Computed values

* Ba3Ho2P4S16 in Pbcn: GGA-PBE conventional cell volume (Z = 4) 2578 Å³
* MoMnBO4 in Pnma, orthorhombic: r2SCAN+U unit cell volume 294.3 Å³, number of atoms in the cell 28
* LaAgC2O6 in Pmc21, orthorhombic: r2SCAN+rVV10 unit-cell volume 243.6 Å³, number of atoms in the cell 20
* Tb4As3S in I4/mmm, tetragonal: r²SCAN cell volume (16 atoms) 383.2 Å³
* Ga2Al2Te3S3 in Cm: HSE06+D3(BJ) volume of the unit cell 458.0 Å³, number of formula units Z 2
* Ti2CoCaO6 in P42/nmc, tetragonal: r2SCAN+U cell volume 422.0 Å³, number of atoms in the cell 40, volume per atom 10.55 Å³
* HfZrSiGe in Pmm2, orthorhombic: GGA-PBEsol conventional cell volume (8 atoms) 143.5 Å³
* TiHf2N in Cmmm, orthorhombic: HSE12s cell volume V 131.0 Å³, number of formula units Z 2
* Ni7Co in Fm-3m, cubic: HSE (remark: doubtful) unit cell volume 350.5 Å³, number of formula units Z 4
* SnTiRh2 in I4/mmm, tetragonal: GGA-PBEsol unit cell volume (Z = 2) 122.1 Å³
* Ni3W2B in P63/mmc, hexagonal: r²SCAN unit cell volume 134.0 Å³, number of formula units Z 2, volume per atom 11.17 Å³
* V4Sc2Si5 in Ibam, orthorhombic: r²SCAN cell volume V 631.8 Å³, number of formula units Z 4
* (C4N2Cl4)(Cl2) in P-1: r2SCAN+D4 cell volume V (Z = 1) 263.4 Å³
* Pt3SnS4 in Pmmm, orthorhombic: PET-OMAD-S (machine-learned potential) unit cell volume 161.3 Å³, number of atoms in the cell 8, volume per atom 20.17 Å³
* InZn4Sr2Si3 in P-4m2, tetragonal: r²SCAN cell volume 201.1 Å³, number of atoms in the cell 10
* CuAg4Cl5 in R3m, rhombohedral: GGA-PBEsol conventional cell volume (hexagonal axes, 30 atoms) 704.6 Å³, volume per atom 23.49 Å³
* SnZrPbSrO6 in I-4, tetragonal: GGA-PBEsol unit cell volume 272.1 Å³, number of atoms in the cell 20
* La2Zn4InGa3 in P-4m2: r²SCAN volume of the conventional unit cell 202.6 Å³, number of formula units Z 1
* Cu4Hf3Ge2 in P-62m, hexagonal: r²SCAN volume of the unit cell 138.5 Å³, number of formula units Z 1
* Bi2Mg5EuSb2 in P-3m1, trigonal: r²SCAN unit cell volume 287.1 Å³, number of atoms in the cell 10
* Mo6NbTaTi4 in Cm, monoclinic: GGA-PBEsol volume of the conventional unit cell 378.6 Å³, number of formula units Z 2, volume per atom 15.77 Å³
* Au3TeI in P21/m, monoclinic: r2SCAN+rVV10 unit cell volume (10 atoms) 301.9 Å³
* Mo2TmNaO8 in P4/nnc, tetragonal: r²SCAN unit-cell volume (Z = 2) 299.3 Å³, volume per atom 12.47 Å³
* SrCaCd2 in Fm-3m: r²SCAN unit cell volume (16 atoms) 486.3 Å³
* Hf3Al3N in Fd-3m: r²SCAN unit cell volume 1781 Å³, number of atoms in the cell 112, volume per atom 15.90 Å³
* LaSiTe3 in P-31m, trigonal: MACE-MPA-0+D3(BJ) (machine-learned potential) unit-cell volume 343.1 Å³, number of formula units Z 2, volume per atom 34.31 Å³
* In2AlN3 in P3m1: PET-OMat-S (machine-learned potential) volume of the conventional unit cell 85.21 Å³, number of formula units Z 1
* NaMgAlF6 in Cm: r²SCAN volume of the conventional unit cell (18 atoms) 206.5 Å³, volume per atom 11.47 Å³
* TiNbCAs in P-6m2: GGA-PBEsol cell volume (8 atoms) 107.5 Å³
* TiZrSi2 in Pmc21, orthorhombic: GGA-PBEsol volume of the conventional unit cell (8 atoms) 128.1 Å³
* ZrCl4 in P2/c: PBE+D3(BJ) unit-cell volume (Z = 2) 275.6 Å³
* KBr2F in Pmc21, orthorhombic: r²SCAN unit cell volume 226.3 Å³, number of atoms in the cell 8